Calculated properties

* Ca2TaVO6 [#2]: r²SCAN+U E(VB) − E(VB−1) in the spin channel of the valence-band maximum 0.01 eV
* Cs3RbOs2O8 [P-3m1]: r2SCAN meta-GGA E(VB) − E(VB−1) in the spin channel of the valence-band maximum 0.00 eV
* C18H34CoN4O14 [#2]: r²SCAN+rVV10 E(VB) − E(VB−1) in the spin channel of the valence-band maximum 0.03 eV, depth of the opposite-spin valence-band top below the VBM 0.61 eV
* pyrochlore gadolinium zirconate: r2SCAN meta-GGA E(VB) − E(VB−1) in the spin channel of the valence-band maximum 0.00 eV
* BaMnAsF [P4/nmm]: r2SCAN meta-GGA E(VB) − E(VB−1) in the spin channel of the valence-band maximum 0.00 eV
* ZnInCrS4 [Imma]: r2SCAN meta-GGA E(VB) − E(VB−1) in the spin channel of the valence-band maximum 0.00 eV
* Ru4O3F9 [#1]: r2SCAN meta-GGA E(VB) − E(VB−1) in the spin channel of the valence-band maximum 0.05 eV
* Sr2MnPaO6 [#139]: r²SCAN+U E(VB) − E(VB−1) in the spin channel of the valence-band maximum 1.72 eV
* BaSrCuO3 [C2/m]: r2SCAN meta-GGA E(VB) − E(VB−1) in the spin channel of the valence-band maximum 0.00 eV
* BaNi2(AsO4)2 [#148]: r²SCAN+U E(VB) − E(VB−1) in the spin channel of the valence-band maximum 0.04 eV
* RaEuCuFeO5 [P4mm]: r²SCAN+U E(VB) − E(VB−1) in the spin channel of the valence-band maximum 0.49 eV
* Mg30MnFeO32 [#123]: r²SCAN+U E(VB) − E(VB−1) in the spin channel of the valence-band maximum 0.26 eV, depth of the opposite-spin valence-band top below the VBM 0.98 eV
* Sr2CeUO6 [#14]: r²SCAN+U E(VB) − E(VB−1) in the spin channel of the valence-band maximum 0.00 eV, depth of the opposite-spin valence-band top below the VBM 1.58 eV
* NaNi2NpO6 [R3]: r²SCAN+U E(VB) − E(VB−1) in the spin channel of the valence-band maximum 0.09 eV
* K2Na2NpS4 [C2/m]: r²SCAN+rVV10 E(VB) − E(VB−1) in the spin channel of the valence-band maximum 0.03 eV
* NiHfCl6 [#163]: r²SCAN+U+rVV10 E(VB) − E(VB−1) in the spin channel of the valence-band maximum 0.00 eV
* PbCu(CO3)2 [P-1]: r2SCAN meta-GGA E(VB) − E(VB−1) in the spin channel of the valence-band maximum 0.07 eV
* Mg2CoBr6 [#162]: r²SCAN+U+rVV10 E(VB) − E(VB−1) in the spin channel of the valence-band maximum 0.00 eV
* PtRhSnO6 [#102]: r2SCAN meta-GGA E(VB) − E(VB−1) in the spin channel of the valence-band maximum 0.00 eV
* Sr3CoTaO7 [#41]: r²SCAN+U E(VB) − E(VB−1) in the spin channel of the valence-band maximum 0.68 eV
* Rb2NaHgF6 [#139]: r2SCAN meta-GGA E(VB) − E(VB−1) in the spin channel of the valence-band maximum 0.88 eV, depth of the opposite-spin valence-band top below the VBM 0.23 eV
* NaLiUF6 [P42nm]: r²SCAN+U E(VB) − E(VB−1) in the spin channel of the valence-band maximum 0.00 eV
* LiMgWF6 [#163]: r²SCAN+U E(VB) − E(VB−1) in the spin channel of the valence-band maximum 0.00 eV
* strontium ferrate(IV) [#20]: r²SCAN+U E(VB) − E(VB−1) in the spin channel of the valence-band maximum 0.39 eV
* SrNi2(PO4)2 [#2]: r²SCAN+U E(VB) − E(VB−1) in the spin channel of the valence-band maximum 0.06 eV
* Cs2WBr4Cl2 [#12]: r²SCAN+U+rVV10 E(VB) − E(VB−1) in the spin channel of the valence-band maximum 0.13 eV
* copper diselenite [#60]: r2SCAN meta-GGA E(VB) − E(VB−1) in the spin channel of the valence-band maximum 0.00 eV
* Ba3CoO5 [#140]: r²SCAN+U E(VB) − E(VB−1) in the spin channel of the valence-band maximum 0.00 eV
* Mn2Os(CN)6 [P-31m]: r2SCAN meta-GGA E(VB) − E(VB−1) in the spin channel of the valence-band maximum 0.00 eV
* KLi6IrO6 [#166]: r2SCAN meta-GGA E(VB) − E(VB−1) in the spin channel of the valence-band maximum 0.34 eV
* Mn4(PO4)3 [#2]: r²SCAN+U E(VB) − E(VB−1) in the spin channel of the valence-band maximum 0.00 eV
* AgUF6 [#132]: r²SCAN+U E(VB) − E(VB−1) in the spin channel of the valence-band maximum 0.01 eV